According to HSE06, the cubic Sr3NF3 (210) surface [Pm-3m] (outermost layer half a plane of SrF2, subsurface Sr2NF, from the bulk band edges) has a surface ionization potential (IP) of 2.79 eV.
At the r2SCAN+U+rVV10 level, trigonal Rb3AgMn2Br8 [P-3m1] shows an electron effective mass in the ab plane of 0.45 m_e and a conduction-band effective mass along c of 0.56 m_e.
According to r²SCAN, tetragonal Ca2GaGe2 [P4/mbm] has a spectral extent of optical hyperbolicity of 0.41 eV and a mean ε2 over 800–2500 nm (interband only, no Drude term) of 31.
According to r2SCAN+rVV10, Pm-3n V3Si(100)/I4/m Nb4N5(001) has a W_sep of 3.44 J m⁻², a shortest nearest-neighbor distance across the interface of 1.94 Å and a contact potential difference Φ(V3Si) − Φ(Nb4N5) of 0.759 eV.